Task: estimate the r2SCAN+rVV10 result for a hexagonal SrIn2P2(0001)/trigonal BaMg2As2(0001) stack.
Answer: work of separation W_sep 1.13 J/m2, shortest distance across the interface 2.69 Å and interface dipole (ID) 1.13 eV

Task: estimate the r2SCAN+rVV10 result for Ag(001) on top of NiSi2(111).
Answer: work of separation W_sep 2.01 J/m2, work of adhesion (capped at twice the metal surface energy) 2.01 J/m2, contact angle 56 ° and interface distance d_int 1.98 Å

Task: estimate the r2SCAN+rVV10 result for a β-MoTe2(001)/cubic ZnTe(100) stack, lattice match 2 (remark: this method failed a lab check: work of separation).
Answer: work of separation W_sep 0.283 J/m2

Q: What does r2SCAN+rVV10 give for Sn(100) on top of HfSiO4(101) (remark: this method failed a lab check: a work of adhesion's change between two substrates)?
A: The work of separation W_sep is 0.740 J/m2, the work of adhesion (capped at twice the metal surface energy) is 0.744 J/m2 and the contact angle is 75.4 °.

Task: estimate the r2SCAN+rVV10 result for a hexagonal MoN(10-11)/orthorhombic ZnAs(001) stack (remark: this method failed a lab check: work of separation).
Answer: work of separation W_sep 1.96 J/m2

Q: What does r2SCAN+rVV10 give for P63/mmc Ti(10-11) on Cmcm NaAlF4(010) (remark: this method failed a lab check: work of separation)?
A: The work of separation W_sep is 0.508 J/m2.

Q: What does r2SCAN+rVV10 give for a B35 CoSn(0001)/cubic LuMg(111) stack?
A: The work of separation W_sep is 3.72 J/m2, the shortest distance across the interface is 2.67 Å and the contact potential difference is 1.66 eV.

Q: What does r2SCAN+rVV10 give for Co(0001) on top of ZnO(11−20) (remark: this method failed a lab check: a work of adhesion's change between two substrates)?
A: The work of separation W_sep is 1.66 J/m2, the work of adhesion (capped at twice the metal surface energy) is 1.66 J/m2 and the contact angle is 110 °.

Task: estimate the r2SCAN+rVV10 result for an α-GaF3(01-12)/orthorhombic YCrO3(110) stack.
Answer: work of separation W_sep 2.10 J/m2, shortest distance across the interface 1.86 Å and interface dipole (ID) 2.21 eV

Q: What does r2SCAN+rVV10 give for a cubic PbTe(100)/cubic Ge(100) stack?
A: The ideal work of separation is 0.86 J/m2, the minimum film–substrate interatomic distance is 2.67 Å and the interfacial dipole step Δ_dip is -0.67 eV.

Q: What does r2SCAN+rVV10 give for a β-MoTe2(001)/trigonal HfS2(0001) stack (remark: this method failed a lab check: work of separation)?
A: The work of separation W_sep is 0.32 J/m2.

Q: What does r2SCAN+rVV10 give for P31c Si3N4(10-10) on Fm-3m KF(100)?
A: The work of separation W_sep is 1.49 J/m2, the shortest distance across the interface is 1.63 Å and the interface dipole (ID) is 1.82 eV.